Computed values

crystal, symmetry, functional, result
KAsS3, "Immm, #71", DFT-r2SCAN, unit-cell volume (20 atoms) 559.9 Å³
Cu3CTe, "Pmmm, #47", DFT-PBE, volume of the conventional unit cell (5 atoms) 78.40 Å³
Cd4SnSiO8, "I-4, #82", DFT-PBEsol, unit cell volume 405.5 Å³; number of formula units Z 2
Li, "Im-3m, #229", BLYP, volume of the conventional unit cell (2 atoms) 40.08 Å³